Computed values

When the TiW(110) surface [Cmme] (film 3.9 angstroms in thickness) is calculated with BEEF-vdW (remark: doubtful: it includes the strain energy of another functional's geometry), the E<sub>surf</sub> is 2.77 J/m².
We ran r2SCAN+D3(BJ) on Hg<sub>3</sub>Zn<sub>3</sub>Se<sub>3</sub>STe<sub>2</sub> [Cm] and found that its ΔH<sub>f</sub> is -0.44 eV/atom.
We ran a dielectric-dependent hybrid with spin–orbit coupling on AgNbO3/KNbO3 on KNbO3(001) and found that its band offset VBM(AgNbO<sub>3</sub>) − VBM(KNbO<sub>3</sub>) is 0.666 eV, its theoretical E<sub>g</sub>(AgNbO<sub>3</sub>) is 2.237 eV and its theoretical E<sub>g</sub>(KNbO<sub>3</sub>) is 2.889 eV.
When RaCo<sub>2</sub>(PO<sub>4</sub>)<sub>2</sub> [R-3] is calculated with DFT-HSE06, the theoretical E<sub>g</sub>^dir is 4.30 eV and the theoretical energy gap including spin-orbit interaction is 3.96 eV.
We ran DFT-r2SCAN on FeCo<sub>2</sub>InN [P4/mmm] (remark: doubtful) and found that its ΔH<sub>f</sub> is 0.00 eV/atom.
When CsYSnCl<sub>6</sub> [P312] is calculated with r2SCAN+rVV10, the ab-plane hole mass is 7.0 m_e and the hole effective mass along c is 33 m_e.
We ran r2SCAN+rVV10 on C<sub>13</sub>H<sub>20</sub>BrNO<sub>2</sub> [P-1] and found that its electron density-of-states effective mass is 5.3 m_e, its effective density of states in the conduction band at 300 K is 3.1e+20 cm^-3, its energy offset of the second conduction band from the first is 0.27 eV, its hole mass is 9.8 m_e, its valence band DOS mass is 7.0 m_e and its valence band effective density of states N<sub>v</sub> at 300 K is 4.6e+20 cm^-3.
When Cu<sub>4</sub>PtO<sub>5</sub> [P2/m] is calculated with DFT-r2SCAN, the stiffness coefficient c<sub>44</sub> is 16.7 GPa, the stiffness coefficient c<sub>55</sub> is 102 GPa, the stiffness coefficient c<sub>66</sub> is 18.7 GPa, the stiffness coefficient c<sub>15</sub> is 1.4 GPa, the stiffness coefficient c<sub>25</sub> is 12.2 GPa and the stiffness coefficient c<sub>35</sub> is -1.7 GPa.
When a thin film exposing the (010) face of Y<sub>2</sub>IrGe (approximately 8 Å thick, indexed in the ordered unit cell, with Ni on the outermost Ir sites) is calculated with DFT-PBEsol, the mean nearest-neighbour distance is 2.632 Å, the vertical distance between the top and bottom atoms is 6.271 Å and the distance from a substituted site to the nearest host atom in the film is 2.376 Å.
When cubic PbSe(110) covered by cubic La<sub>2</sub>Hf<sub>2</sub>O<sub>7</sub>(110) is calculated with r2SCAN+rVV10 with HSE06 band edges, the band offset VBM(La<sub>2</sub>Hf<sub>2</sub>O<sub>7</sub>) − VBM(PbSe) is -2.47 eV and the band offset CBM(La<sub>2</sub>Hf<sub>2</sub>O<sub>7</sub>) − CBM(PbSe) is 3.13 eV.
We ran r2SCAN+rVV10 shifted to the HSE06 gap on sodium lithium iridium chloride (NaLi2IrCl8) [P-1, no. 2] and found that its RI at 589 nm (vibration direction 30° from a) is 1.07, its RI at 589 nm (vibration direction 46° from b) is 1.65 and its n at 589 nm along the indicatrix axis 36° from the crystallographic c axis is 1.94.
When the MnNi<sub>2</sub>Al<sub>3</sub>(001) surface [P4/mmm] (top layer Al, then Ni, Al and Ni and, on the other side, top layer Mn, then Al) is calculated with DFT-r2SCAN, the average surface energy is 1.98 J/m² and the half the trace of the mean surface stress tensor (tensile positive) is 0.2 N/m.